Simulation summary

We ran r2SCAN on TiSb2 in I4/mcm and found that its unit cell volume is 261.6 Å³ and its number of atoms in the cell is 12.

When MoCr2Mn2 in I4/mmm is calculated with r2SCAN+rVV10, the unit cell volume (Z = 2) is 135.8 Å³.

When CuAu6Zn in P4/mmm, no. 123 is calculated with r2SCAN, the unit cell volume (8 atoms) is 131.0 Å³.

When elpasolite Rb2NaYF6 is calculated with r2SCAN, the unit cell volume is 688.4 Å³ and the number of atoms in the cell is 40.

We ran r2SCAN on CoPt2 in R-3m, no. 166 and found that its unit cell volume (hexagonal axes, Z = 3) is 127.9 Å³.

When Tl2CdGeTe4 in I-42m is calculated with PBEsol, the unit cell volume is 482.6 Å³ and the number of formula units Z is 2.

We ran r2SCAN on Th3PaO8 in Cmmm and found that its unit cell volume (Z = 2) is 347.0 Å³.

We ran r2SCAN on Zr2CdTl in Cmmm and found that its unit cell volume is 175.1 Å³ and its number of atoms in the cell is 8.

When Pt3InSn in R-3m, no. 166 is calculated with r2SCAN, the unit cell volume (hexagonal axes) is 572.4 Å³, the number of formula units Z is 6 and the volume per atom is 19.08 Å³.

We ran PBEsol on Zn7HgSe7Te in P3m1, no. 156 and found that its unit cell volume is 381.8 Å³ and its number of formula units Z is 1.

We ran CHGNet 0.3.0 (machine-learned potential) on Mn3Co2O5 in R-3m, no. 166 and found that its unit cell volume (hexagonal axes) is 321.6 Å³ and its number of formula units Z is 3.

When MgFeCo2 in R3m, no. 160 is calculated with r2SCAN, the unit cell volume (hexagonal axes) is 483.1 Å³ and the number of atoms in the cell is 36.